DFT results

According to r2SCAN meta-GGA, tetragonal SrRh2BP in No. 129 has a volume of the conventional unit cell of 170.6 Å³, a number of formula units Z of 2 and a volume per atom of 17.06 Å³.
According to DFT (PBEsol), Ag3In in Cmmm has a volume of the conventional unit cell (Z = 2) of 146.9 Å³ and a volume per atom of 18.37 Å³.
According to r2SCAN meta-GGA, tetragonal MnPbAs in No. 129 has a volume of the conventional unit cell (Z = 2) of 141.0 Å³ and a volume per atom of 23.50 Å³.
At the r2SCAN+rVV10 level, triclinic CsNaLa2O4 in No. 2 shows a volume of the conventional unit cell of 305.1 Å³ and a number of formula units Z of 2.
According to r2SCAN meta-GGA, triclinic Ag2PbBiF8 in No. 2 has a volume of the conventional unit cell of 184.6 Å³ and a number of atoms in the cell of 12.
According to r2SCAN+rVV10, monoclinic As2P in No. 8 has a volume of the conventional unit cell of 275.8 Å³ and a number of formula units Z of 4.
According to HSE06 hybrid DFT, rhombohedral BeMg3S2Se2 in No. 160 has a volume of the conventional unit cell (hexagonal axes) of 532.0 Å³ and a number of atoms in the cell of 24.
According to r2SCAN meta-GGA, tetragonal LuSbO4 in No. 88 has a volume of the conventional unit cell (24 atoms) of 290.2 Å³ and a volume per atom of 12.09 Å³.
According to rev-vdW-DF2, hexagonal W2MoS4Se2 in No. 187 has a volume of the conventional unit cell of 174.2 Å³ and a number of formula units Z of 1.
At the r2SCAN meta-GGA level, rhombohedral Mg2Ta3Mo2Si2N10 in No. 160 shows a volume of the conventional unit cell (hexagonal axes, Z = 3) of 592.2 Å³ and a volume per atom of 10.39 Å³.
According to MACE-MPA-0 (machine-learned potential), monoclinic Fe2Sc4SiGe3 in No. 8 has a volume of the conventional unit cell of 341.4 Å³, a number of formula units Z of 2 and a volume per atom of 17.07 Å³.
According to r2SCAN+SOC, tetragonal YAu2Al2 in No. 139 has a volume of the conventional unit cell of 195.2 Å³ and a number of atoms in the cell of 10.